DFT-HSE06 gives orthorhombic Cd2Zn3InGa4As5S5 (#25) (carriers: holes) (remark: or more) a largest eigenvalue of the HSE06 hole effective mass tensor of 50 m_e.